According to r2SCAN+U+rVV10, K2AgCuCl6 in C2/m has a worst-axis ρ_0λ of 194 ×10⁻¹⁶ Ω m². At the r2SCAN-L level, hexagonal RhPdAs in P-62m (under uniaxial strain of +1% in the [0001] direction) shows a near-Fermi-level density of states (DOS, window half-width ≈ 0.2 eV) of 0.286 states/eV per atom. According to HSE06, cubic Fr2NaYbI6 in Fm-3m has a largest unsigned sphere-projected magnetic moment among ytterbium sites of 0.96 μB. At the r2SCAN level, YMn2Al in Pmc21 shows a worst-axis ρ_0λ of 318 ×10⁻¹⁶ Ω m². At the r2SCAN level, monoclinic Sr2Pd2Ag in C2/c shows a Pd 4d PDOS per atom integrated over occupied states of 9.7, a barycentre of the filled part of the Pd 4d band referenced to the Fermi energy of -2.63 eV, an Ag 4d PDOS per atom integrated over occupied states of 9.9 and a barycentre of the filled part of the Ag 4d band referenced to the Fermi energy of -4.89 eV. According to r2SCAN+rVV10, a-SiN0.515 (density 2.445 g/cm³) (remark: a learned potential made the glass) has an elastic modulus of 150.761 GPa, an average CN of 3.630, an average nearest-neighbor bond length of 2.036 angstrom, a formation energy of -0.446 eV per atom and a scalar pressure of -3.729 GPa. At the r2SCAN+rVV10 level, hexagonal Rb5CuAs2 in P63/mmc shows a mean atomic volume of 36.6 Å^3/atom. At the HSE06 level, orthorhombic Tl3AsSe4 in Pnma shows a calculated lowest direct bandgap of 1.63 eV.